Simulation summary

According to r2SCAN+D4, triclinic (C2H8N)2(Br2)Br2 in P-1 has a magnetic moment of 0.00 μB/formula unit.

According to GGA-PBE, tetragonal SrTiGe in P4/nmm has a magnetic moment of 0.00 μB/formula unit.

At the r²SCAN level, tetragonal RuTaO4 in I41md (remark: the magnetic order is undecided) shows a net moment per formula unit of 1.00 μB.

At the HSE level, monoclinic Ta2Mn4FeIr in Pm (remark: not the ground state) shows a total magnetic moment per formula unit of 14.13 μB.

According to rMS-RPBEl, tetragonal CoNiMn2 in P4/mmm has a net moment per formula unit of 9.10 μB.

At the r2SCAN+U level, triclinic Ca16AlV15O48 in P-1 (remark: the magnetic order is undecided) shows a net moment of 10.00 μB/formula unit.

At the r²SCAN level, Mn8Ir9Ga2 in P4mm shows a total spin moment per formula unit of 0.00 μB.

According to r²SCAN, tetragonal TiCoGa5 in I4/mmm has a magnetic moment per formula unit of 0.00 μB.

At the vdW-DF2 level, rhombohedral Cr2Se2Te in R3m (remark: another spin order may be lower) shows a total spin moment per formula unit of 6.00 μB.

According to HSE, tetragonal FeMo5Ge2 in P-4m2 (remark: another spin order may be lower) has a magnetic moment of 2.73 μB/formula unit.

According to r2SCAN+U, monoclinic Ba2AgCo3F12 in C2/m has a total magnetic moment of 2.00 μB/formula unit.

According to r2SCAN+rVV10, tetragonal GeClF2 in I4/mcm has a net magnetic moment of 0.00 μB per formula unit.

At the r2SCAN+rVV10 level, hexagonal Ba3IrN3 in P63/m shows a net magnetic moment of 0.00 μB per formula unit.

At the GGA-PBEsol level, ZrFe24Ni23 in Fmmm shows a total spin moment of 73.54 μB per formula unit.

At the r²SCAN level, monoclinic SrCa2Al2N4 in Cc shows a total magnetic moment of 0.00 μB per formula unit.

According to r2SCAN+rVV10, AlSiSe3 in P-31m has a magnetic moment of 0.00 μB/formula unit.

At the HSE12s level, rhombohedral CsGdS2 in R-3m (remark: other calculations of this phase find no net moment) shows a net magnetic moment of 7.0 μB/formula unit.

According to r²SCAN, MnPdPtO6 in P312 (remark: another spin order may be lower) has a net magnetic moment of 3.00 μB per formula unit.

According to HLE17, trigonal Hf2Co3Zn in P-3m1 (remark: another spin order may be lower) has a total moment μ_tot of 1.28 μB per formula unit.

According to r2SCAN+rVV10, rhombohedral gallium selenate (Ga2(SeO4)3) in R-3 has a M_tot per f.u. of 0.00 μ_B.

At the r²SCAN level, ilmenite TiSnO3 shows a total moment μ_tot of 0.00 μB per formula unit.

At the r²SCAN level, hexagonal Lu5Tl3 in P63/mcm shows a net moment per formula unit of 0.00 μB.

At the r²SCAN level, tetragonal Mn3Co4Ge in P4/mmm shows a net magnetic moment of 13.02 μB/formula unit.

At the r²SCAN level, Ce2ZrGeN5 in Cmc21 shows a magnetic moment of 0.15 μB/formula unit.

According to r²SCAN, monoclinic Cd2ScTaO6 in P21/c has a net magnetic moment of 0.00 μB/formula unit.

According to LDA, trigonal vanadium diselenide (VSe2) in P-3m1 has a total spin moment per formula unit of 0.00 μB.

At the r²SCAN level, tetragonal CaVMnP2 in I-4m2 (remark: doubtful: it relaxed to a cell whose proportions differ from the given one's by over 8%) shows a total spin moment of 1.95 μB per formula unit.

According to r2SCAN+rVV10, AuScF6 in Cmcm has a total moment μ_tot of 0.00 μB per formula unit.

At the r2SCAN+rVV10 level, triclinic Y2CoSe2F4 in P-1 shows a total spin moment per formula unit of 0.00 μB.

According to r2SCANh, monoclinic HfGe7Si16S48 in C2 has a total spin moment per formula unit of 0.00 μB.

According to AM05, cubic TaMn4Cd in F-43m (remark: another spin order may be lower) has a magnetic moment of 1.91 μB per formula unit.

At the r²SCAN level, monoclinic Cu7Mn3O10 in C2/m shows a total spin moment of 8.53 μB per formula unit.